Ti2Nb3B6 (Cmmm) by phonons alone in r²SCAN, at 300 K → r2SCAN electron mean free path at 300 K, including any spin-orbit correction 18.7 nm, phonon contribution to the electrical resistivity at 300 K 11.89 uOhm cm
HfZr5N4 (C2/m) by the Boltzmann equation for a metal (on r²SCAN's electron-phonon coupling, with PBEsol's spin-orbit correction) → r2SCAN electron mean free path at 300 K, including any spin-orbit correction 3.4 nm, phonon-limited electrical resistivity at 300 K (r2SCAN, including any spin-orbit correction) 55.38 uOhm cm, line resistivity at 8 nm linewidth and 300 K (square cross-section, r2SCAN with any spin-orbit coupling correction) 44.0 uOhm cm, τ_Drude(300 K) 7.7 fs, ρ_max/ρ_min over directions (r2SCAN, SOC-corrected where applicable) 3.19, ρph(300 K) along the best-conducting direction (r2SCAN, SOC-corrected where applicable) 33.80 uOhm cm
Ta4SiC2 (Cmcm) by the Boltzmann equation for a metal (on r²SCAN's electron-phonon coupling, with PBEsol's spin-orbit correction) → r2SCAN electron mean free path at 300 K, including any spin-orbit correction 4.2 nm, phonon contribution to the electrical resistivity at 300 K 66.14 uOhm cm, line resistivity at 8 nm linewidth and 300 K (square cross-section, r2SCAN with any spin-orbit coupling correction) 77.0 uOhm cm, r2SCAN Drude scattering time τ of electrons at 300 K, including any SOC correction 10.0 fs, ρ_max/ρ_min over directions (r2SCAN, SOC-corrected where applicable) 1.52, ρph(300 K) along the best-conducting direction (r2SCAN, SOC-corrected where applicable) 53.07 uOhm cm